rev-vdW-DF2 run on ordered Si0.5Ge0.125Sn0.375 [Pmm2, #25] finished: conventional cell volume (8 atoms) = 207.8 Å³
PET-OMAD-S (machine-learned potential) run on CaRhSi [P4/nmm, #129] finished: volume of the unit cell (6 atoms) = 115.1 Å³, volume per atom = 19.18 Å³
r2SCAN+rVV10 run on Ca2ThI6 [P3m1, #156] finished: conventional cell volume = 348.9 Å³, number of formula units Z = 1, volume per atom = 38.77 Å³
PET-OMat-S (machine-learned potential) run on Cu4Ni [I4/m, #87] finished: unit-cell volume (10 atoms) = 115.3 Å³, volume per atom = 11.53 Å³
r2SCAN run on ordered ZnSe0.75S0.25 [P-43m, #215] finished: unit cell volume (8 atoms) = 175.2 Å³, volume per atom = 21.90 Å³
r2SCAN+D3(BJ) run on Ga [Fm-3m] finished: unit-cell volume = 69.32 Å³, number of atoms in the cell = 4
PBEsol run on half-Heusler HfIrAs finished: unit cell volume = 225.0 Å³, number of atoms in the cell = 12
MACE-MPA-0 (machine-learned potential) run on Ba2ScSbO6 [Fm-3m, #225] finished: volume of the conventional unit cell (40 atoms) = 572.6 Å³
PBEsol run on sodium titanium disulfide [R-3m, #166] finished: unit cell volume (hexagonal axes, 12 atoms) = 209.9 Å³, volume per atom = 17.49 Å³
optB88-vdW run on TaPd3 [P6_3/mmc, #194] finished: volume of the unit cell (Z = 2) = 124.4 Å³
PBEsol run on Ti2Pd2GaSb [Ama2, #40] finished: unit cell volume = 873.0 Å³, number of atoms in the cell = 48, volume per atom = 18.19 Å³
MS2 run on Pb2NbTiO6 [P4/mmm, #123] finished: volume of the unit cell = 127.6 Å³, number of atoms in the cell = 10